Simulation summary

- ordered ZnGe0.5Si0.5As2 in I-4, no. 82: r2SCAN with spin–orbit coupling (remark: The undoped crystal's own electrons and holes change the coefficient by 10 μV/K or more up to 10¹⁸ per cm³ at 900 K, and the second set's often at heavier doping and lower temperature too. Those values hang on the gap, and on giving electrons and holes the same relaxation time. r2SCAN usually makes a gap too narrow. HSE06 gives these bands a gap of 1.34 eV) intrinsic electron or hole concentration at 600 K 2.8e+15 cm^-3, intrinsic electron or hole concentration at 900 K 1.4e+17 cm^-3
- HgTe in P3221: r2SCAN with spin–orbit coupling (remark: The undoped crystal's own electrons and holes change the coefficient by 10 μV/K or more up to 10¹⁸ per cm³ at 600 K and up to 10¹⁹ at 900 K, and the second set's often at heavier doping and lower temperature too. Those values, of which some even have their sign reversed, hang on the gap, and on giving electrons and holes the same relaxation time. r2SCAN usually makes a gap too narrow. HSE06 gives these bands a gap of 0.89 eV) intrinsic electron or hole concentration at 600 K 1.2e+17 cm^-3, intrinsic electron or hole concentration at 900 K 2.1e+18 cm^-3
- NaBaBi in P-62m: r2SCAN with spin–orbit coupling (remark: The undoped crystal's own electrons and holes change the coefficient by 10 μV/K or more up to 10¹⁸ per cm³ at 600 K and up to 10¹⁹ at 900 K, and the second set's often at heavier doping and lower temperature too. Those values, of which some even have their sign reversed, hang on the gap, and on giving electrons and holes the same relaxation time. r2SCAN usually makes a gap too narrow. HSE06 gives these bands a gap of 0.47 eV) intrinsic electron or hole concentration at 300 K 5.1e+13 cm^-3, intrinsic electron or hole concentration at 600 K 5.2e+16 cm^-3, intrinsic electron or hole concentration at 900 K 9.4e+17 cm^-3
- Mg6Bi2AsN in Fm-3m, no. 225: r2SCAN with spin–orbit coupling (remark: The undoped crystal's own electrons and holes change the coefficient by 10 μV/K or more up to 10¹⁸ per cm³ at 600 K and up to 10¹⁹ at 900 K, and the second set's often at heavier doping and lower temperature too. Those values, of which some even have their sign reversed, hang on the gap, and on giving electrons and holes the same relaxation time. r2SCAN usually makes a gap too narrow. HSE06 gives these bands a gap of 0.39 eV) intrinsic electron or hole concentration at 300 K 1.9e+15 cm^-3, intrinsic electron or hole concentration at 600 K 1.8e+17 cm^-3, intrinsic electron or hole concentration at 900 K 1.6e+18 cm^-3
- BiSbTe2S in R3m: r2SCAN with spin–orbit coupling (remark: The undoped crystal's own electrons and holes change the coefficient by 10 μV/K or more up to 10¹⁸ per cm³ at 300 K, up to 10¹⁹ at 600 K and up to 10²⁰ at 900 K, and the second set's often at heavier doping and lower temperature too. Those values hang on the gap, and on giving electrons and holes the same relaxation time. r2SCAN usually makes a gap too narrow. HSE06 gives these bands a gap of 0.05 eV) intrinsic electron or hole concentration at 300 K 2.6e+17 cm^-3, intrinsic electron or hole concentration at 600 K 2.7e+18 cm^-3, intrinsic electron or hole concentration at 900 K 1.2e+19 cm^-3
- TaS5 in P21/m: HSE06 with spin–orbit coupling intrinsic electron or hole concentration at 300 K 4.2e+21 cm^-3, intrinsic electron or hole concentration at 600 K 4.2e+21 cm^-3, intrinsic electron or hole concentration at 900 K 4.2e+21 cm^-3
- Y2ScIn3Te6 in C2/m, no. 12: HSE06 with spin–orbit coupling intrinsic electron or hole concentration at 300 K 6.1e+18 cm^-3, intrinsic electron or hole concentration at 600 K 1.8e+19 cm^-3, intrinsic electron or hole concentration at 900 K 3.4e+19 cm^-3
- CuCdGaS3 in Cm, no. 8: HSE06 with spin–orbit coupling intrinsic electron or hole concentration at 900 K 6.7e+15 cm^-3
- Y6NiBr10 in P-1, no. 2: HSE06 with spin–orbit coupling intrinsic electron or hole concentration at 600 K 4.4e+16 cm^-3, intrinsic electron or hole concentration at 900 K 1.6e+18 cm^-3
- BaSr3Sb2O in I4mm, no. 107: r2SCAN with spin–orbit coupling (remark: The undoped crystal's own electrons and holes change the coefficient by 10 μV/K or more up to 10¹⁸ per cm³ at 900 K, and the second set's often at heavier doping and lower temperature too. Those values hang on the gap, and on giving electrons and holes the same relaxation time. r2SCAN usually makes a gap too narrow. HSE06 gives these bands a gap of 1.13 eV) intrinsic electron or hole concentration at 600 K 2.7e+15 cm^-3, intrinsic electron or hole concentration at 900 K 1.1e+17 cm^-3
- RhSbSe in P213: r2SCAN with spin–orbit coupling (remark: The undoped crystal's own electrons and holes change the coefficient by 10 μV/K or more up to 10¹⁹ per cm³ at 900 K, and the second set's often at heavier doping and lower temperature too. Those values hang on the gap, and on giving electrons and holes the same relaxation time. r2SCAN usually makes a gap too narrow. HSE06 gives these bands a gap of 1.13 eV) intrinsic electron or hole concentration at 600 K 9.3e+16 cm^-3, intrinsic electron or hole concentration at 900 K 2.7e+18 cm^-3
- Y2MgGe2 in P4/mbm: r2SCAN with spin–orbit coupling (remark: The undoped crystal's own electrons and holes change the coefficient by 10 μV/K or more up to 10²¹ per cm³ at 300 K, up to 10²¹ at 600 K and up to 10²¹ at 900 K, and the second set's often at heavier doping and lower temperature too. Those values hang on the overlap, and on giving electrons and holes the same relaxation time. r2SCAN can close a real gap. HSE06 gives these bands no gap) intrinsic electron or hole concentration at 300 K 9.7e+20 cm^-3, intrinsic electron or hole concentration at 600 K 1e+21 cm^-3, intrinsic electron or hole concentration at 900 K 1.1e+21 cm^-3